| Formula | Symmetry | Method | Result |
|---|---|---|---|
| mercury manganese iodide HgMnI2 | No. 166 | r2SCAN+U+rVV10 | magnitude of the I quadrupole coupling constant 14.4 MHz; highest nuclear quadrupole resonance frequency of iodine 4.33 MHz |
| Ti-Nb-Sn compound TiNb2Sn | No. 131 | r2SCAN | magnitude of the Nb quadrupole coupling constant 40.4 MHz; highest nuclear quadrupole resonance frequency of niobium 6.69 MHz; principal component of the electric field gradient at the tin site -1.32 ×10²¹ V/m²; quadrupole asymmetry parameter for tin 0.65 |
| K-Na-Al-Bi compound K2NaAlBi2 | No. 72 | r2SCAN+rVV10 | magnitude of the Na quadrupole coupling constant 1.64 MHz; highest nuclear quadrupole resonance frequency of sodium 0.825 MHz; principal component of the electric field gradient at the aluminum site 0.45 ×10²¹ V/m²; quadrupole asymmetry parameter for aluminum 0.58; magnitude of the Al quadrupole coupling constant 1.60 MHz; highest nuclear quadrupole resonance frequency of aluminum 0.454 MHz |
| Ba-Ag-Zn-Ga compound Ba2Ag3Zn4Ga | No. 115 | r2SCAN | magnitude of the Ga quadrupole coupling constant 13.1 MHz; highest nuclear quadrupole resonance frequency of gallium 6.53 MHz |
| La-In-Al compound La8In2Al | No. 12 | r2SCAN | magnitude of the Al quadrupole coupling constant 5.10 MHz; highest nuclear quadrupole resonance frequency of aluminum 1.38 MHz |
| Ag-In-Ga compound Ag5In2Ga2 | No. 12 | r2SCAN | magnitude of the Ga quadrupole coupling constant 28.3 MHz; highest nuclear quadrupole resonance frequency of gallium 14.7 MHz |
| Sc-Mn-Au compound ScMnAu4 | No. 123 | r2SCAN | magnitude of the Mn quadrupole coupling constant 5.58 MHz; highest nuclear quadrupole resonance frequency of manganese 1.67 MHz |
| SnV4C2Sb | No. 187 | r2SCAN | magnitude of the Sb quadrupole coupling constant 337 MHz; highest nuclear quadrupole resonance frequency of antimony 101 MHz |
| CsHgCl2 | I4/mmm | r2SCAN+rVV10 | magnitude of the Cl quadrupole coupling constant 24.4 MHz; highest nuclear quadrupole resonance frequency of chlorine 12.2 MHz |
| thallium silver thorium sulfide Tl2Ag2ThS4 | No. 12 | r2SCAN+rVV10 | magnitude of the Th quadrupole coupling constant 1342 MHz; highest nuclear quadrupole resonance frequency of thorium 382 MHz |
| RbCe2CuTe4 | Cmcm | r2SCAN+rVV10 | magnitude of the Cu quadrupole coupling constant 9.97 MHz; highest nuclear quadrupole resonance frequency of copper 5.55 MHz |
| C13H14MnNO3 | C2 | r2SCAN+rVV10 | magnitude of the Mn quadrupole coupling constant 52.3 MHz; highest nuclear quadrupole resonance frequency of manganese 15.5 MHz |
| ZnSc4GeC2 | No. 187 | r2SCAN | magnitude of the Ge quadrupole coupling constant 123 MHz; highest nuclear quadrupole resonance frequency of germanium 20.5 MHz; principal component of the electric field gradient at the carbon site 0.52 ×10²¹ V/m²; quadrupole asymmetry parameter for carbon 0.00 |
| SrMgAg4Al2 | R-3m | r2SCAN | magnitude of the Mg quadrupole coupling constant 0.358 MHz; highest nuclear quadrupole resonance frequency of magnesium 0.107 MHz; principal component of the electric field gradient at the aluminum site 1.30 ×10²¹ V/m²; quadrupole asymmetry parameter for aluminum 0.00; magnitude of the Al quadrupole coupling constant 4.59 MHz; highest nuclear quadrupole resonance frequency of aluminum 1.38 MHz |
| Mg-In-Ga compound MgIn6Ga | No. 123 | r2SCAN | magnitude of the Ga quadrupole coupling constant 4.79 MHz; highest nuclear quadrupole resonance frequency of gallium 2.39 MHz |
| mückeite (NiCuBiS3) | - | r2SCAN | magnitude of the Cu quadrupole coupling constant 11.3 MHz; highest nuclear quadrupole resonance frequency of copper 5.68 MHz; principal component of the electric field gradient at the nickel site -7.60 ×10²¹ V/m²; quadrupole asymmetry parameter for nickel 0.34; magnitude of the Ni quadrupole coupling constant 29.8 MHz; highest nuclear quadrupole resonance frequency of nickel 15.2 MHz |